Computed values

According to r2SCAN+rVV10, HoScO₂Br₂ [Pmma] has a compression modulus of 44 GPa.